When orthorhombic MgHgCd₂Te₄ (space group Pmm2, no. 25) is calculated with HISS, the volume of the unit cell (8 atoms) is 275.3 Å³. We ran hybrid DFT (HSE06) on Zn4CoFe4Rh3O16 (space group C2/m) and found that its volume of the unit cell (56 atoms) is 594.2 Å³. When orthorhombic GaCo₂Ho (space group Pmma, no. 51) is calculated with DFT (r2SCAN), the volume of the unit cell is 129.0 Å³ and the number of atoms in the cell is 8. We ran DFT (r2SCAN) on triclinic InAg₂AsS₄ (space group P1, no. 1) and found that its volume of the unit cell (Z = 1) is 168.1 Å³.